DFT results

compound & symmetry & functional & energy of formation [eV/atom] \\
\hline
NbZrN$_{2}$ (niobium zirconium nitride) & P-6m2, hexagonal & DFT-PBE & -1.44 \\
WTiC$_{2}$ (tungsten titanium carbide) & Pmm2, orthorhombic & DFT-PBEsol & -0.16 \\
CaIr$_{4}$Zn$_{2}$Ge$_{2}$ (calcium iridium zinc germanide) & Immm, orthorhombic & DFT-r2SCAN & -0.40 \\
CaTaF$_{7}$ (calcium tantalum fluoride) & Cmcm, orthorhombic & DFT-HSE06 & -3.65 \\
Bi$_{2}$O$_{7}$Pt$_{2}$ pyrochlore & - & DFT-PBEsol & -0.96 \\
WV$_{2}$ intermetallic & Fd-3m, cubic & MACE-MPA-0 (machine-learned potential) & -0.05 \\
BaAl$_{2}$Si$_{2}$ (barium aluminum silicide) & I4/mmm, tetragonal & r2SCAN+rVV10 & -0.37 \\
rhombohedral HgGe(BO$_3$)$_2$ & R$\bar{3}$, #148 & DFT-r2SCAN & -1.90 \\